Computed values

[r2SCAN+U+rVV10] FeRhO6S (#2): unit-cell volume = 771.8 Å³, number of formula units Z = 8